Simulation summary

r2SCAN gives AlCdLa₃S₇ (space group #173) a strongest infrared line wavenumber of 203 cm^-1, a band strength A of the most intense IR absorption of 1155 km/mol, a total integrated IR intensity of 6305 km/mol and a wavenumber of the highest-lying longitudinal polar phonon of 480 cm^-1.
r2SCAN predicts that Al₂C₃N₆ (space group #167) has a strongest infrared line wavenumber of 2174 cm^-1, a band strength A of the most intense IR absorption of 6719 km/mol, a total integrated IR intensity of 13279 km/mol and a wavenumber of the highest-lying longitudinal polar phonon of 2310 cm^-1.
r2SCAN predicts that Ca₂Te₂O₇ (space group #8) has a strongest infrared line wavenumber of 708 cm^-1, a band strength A of the most intense IR absorption of 1115 km/mol, a total integrated IR intensity of 7616 km/mol and a wavenumber of the highest-lying longitudinal polar phonon of 823 cm^-1.
r²SCAN and HSE06 gives AgMgF4 (space group P21/c) a strongest infrared line wavenumber of 420 cm^-1, a band strength A of the most intense IR absorption of 269 km/mol, a total integrated IR intensity of 1652 km/mol and a wavenumber of the highest-lying longitudinal polar phonon of 608 cm^-1.
r2SCAN gives CrPb₂O₅ (space group #12) a strongest infrared line wavenumber of 877 cm^-1, a band strength A of the most intense IR absorption of 1282 km/mol, a total integrated IR intensity of 6367 km/mol and a wavenumber of the highest-lying longitudinal polar phonon of 956 cm^-1.
r²SCAN+rVV10 and r²SCAN predicts that Cs₃SbO₄ (space group #62) has a strongest infrared line wavenumber of 712 cm^-1, a band strength A of the most intense IR absorption of 514 km/mol, a total integrated IR intensity of 2728 km/mol and a wavenumber of the highest-lying longitudinal polar phonon of 746 cm^-1.
r²SCAN+U and HSE06 gives alpha-MnF₄ a strongest infrared line wavenumber of 494 cm^-1, a band strength A of the most intense IR absorption of 981 km/mol, a total integrated IR intensity of 1865 km/mol and a wavenumber of the highest-lying longitudinal polar phonon of 789 cm^-1.
r²SCAN+U and HSE06 predicts that olivine-type MnMgGeO₄ has a strongest infrared line wavenumber of 688 cm^-1, a band strength A of the most intense IR absorption of 489 km/mol, a total integrated IR intensity of 3833 km/mol and a wavenumber of the highest-lying longitudinal polar phonon of 845 cm^-1.
r2SCAN predicts that Tm₂SrO₄ (space group #62) has a strongest infrared line wavenumber of 268 cm^-1, a band strength A of the most intense IR absorption of 1784 km/mol, a total integrated IR intensity of 5226 km/mol and a wavenumber of the highest-lying longitudinal polar phonon of 630 cm^-1.
r2SCAN gives ZnMg₃O₄ (space group #215) a strongest infrared line wavenumber of 527 cm^-1, a band strength A of the most intense IR absorption of 1839 km/mol, a total integrated IR intensity of 4013 km/mol and a wavenumber of the highest-lying longitudinal polar phonon of 690 cm^-1.
r2SCAN gives Mo₂Sr₃N₆ (space group #44) a strongest infrared line wavenumber of 519 cm^-1, a band strength A of the most intense IR absorption of 7109 km/mol, a total integrated IR intensity of 16876 km/mol and a wavenumber of the highest-lying longitudinal polar phonon of 921 cm^-1.
r²SCAN+rVV10 and r²SCAN gives Au₃RbSe₂ (space group #164) a strongest infrared line wavenumber of 199 cm^-1, a band strength A of the most intense IR absorption of 99.6 km/mol, a total integrated IR intensity of 202 km/mol and a wavenumber of the highest-lying longitudinal polar phonon of 248 cm^-1.
r²SCAN+rVV10 and r²SCAN gives SmCsGeS₄ (space group #19) a strongest infrared line wavenumber of 236 cm^-1, a band strength A of the most intense IR absorption of 294 km/mol, a total integrated IR intensity of 1818 km/mol and a wavenumber of the highest-lying longitudinal polar phonon of 435 cm^-1.
PBEsol+U gives VCrSc₂O₆ (space group #146) a strongest infrared line wavenumber of 461 cm^-1, a band strength A of the most intense IR absorption of 3837 km/mol, a total integrated IR intensity of 10668 km/mol and a wavenumber of the highest-lying longitudinal polar phonon of 697 cm^-1.
PBEsol+U predicts that V₂TiO₄ (space group #227) has a strongest infrared line wavenumber of 621 cm^-1, a band strength A of the most intense IR absorption of 4993 km/mol, a total integrated IR intensity of 5610 km/mol and a wavenumber of the highest-lying longitudinal polar phonon of 728 cm^-1.
r2SCAN predicts that PtF₄ (space group #43) has a strongest infrared line wavenumber of 547 cm^-1, a band strength A of the most intense IR absorption of 277 km/mol, a total integrated IR intensity of 814 km/mol and a wavenumber of the highest-lying longitudinal polar phonon of 688 cm^-1.
r²SCAN and HSE06 gives MgCuO₂ (space group #67) a strongest infrared line wavenumber of 462 cm^-1, a band strength A of the most intense IR absorption of 802 km/mol, a total integrated IR intensity of 2227 km/mol and a wavenumber of the highest-lying longitudinal polar phonon of 650 cm^-1.
r²SCAN and PBEsol+U gives MgInCrS4 (space group Imma) a strongest infrared line wavenumber of 245 cm^-1, a band strength A of the most intense IR absorption of 514 km/mol, a total integrated IR intensity of 2667 km/mol and a wavenumber of the highest-lying longitudinal polar phonon of 398 cm^-1.
r²SCAN+U predicts that AlCoO₃ (space group #148) has a strongest infrared line wavenumber of 602 cm^-1, a band strength A of the most intense IR absorption of 1340 km/mol, a total integrated IR intensity of 3618 km/mol and a wavenumber of the highest-lying longitudinal polar phonon of 804 cm^-1.
r2SCAN predicts that YAgS₂O₈ (space group #11) has a strongest infrared line wavenumber of 1173 cm^-1, a band strength A of the most intense IR absorption of 1485 km/mol, a total integrated IR intensity of 7835 km/mol and a wavenumber of the highest-lying longitudinal polar phonon of 1280 cm^-1.
r²SCAN+rVV10 and r²SCAN gives BaAs2 (space group Pc) a strongest infrared line wavenumber of 115 cm^-1, a band strength A of the most intense IR absorption of 72.5 km/mol, a total integrated IR intensity of 349 km/mol and a wavenumber of the highest-lying longitudinal polar phonon of 246 cm^-1.
r²SCAN+U and HSE06 gives CrSbF₄ (space group #31) a strongest infrared line wavenumber of 457 cm^-1, a band strength A of the most intense IR absorption of 984 km/mol, a total integrated IR intensity of 3048 km/mol and a wavenumber of the highest-lying longitudinal polar phonon of 640 cm^-1.
r²SCAN+rVV10 and HSE06 predicts that C₁₄H₂₄Cl₁₂MnN₈Nb₆ (space group #225) has a strongest infrared line wavenumber of 395 cm^-1, a band strength A of the most intense IR absorption of 1146 km/mol, a total integrated IR intensity of 4352 km/mol and a wavenumber of the highest-lying longitudinal polar phonon of 3172 cm^-1.
r²SCAN+U and HSE06 gives MgNi2O3 (space group Immm) a strongest infrared line wavenumber of 403 cm^-1, a band strength A of the most intense IR absorption of 1116 km/mol, a total integrated IR intensity of 3395 km/mol and a wavenumber of the highest-lying longitudinal polar phonon of 640 cm^-1.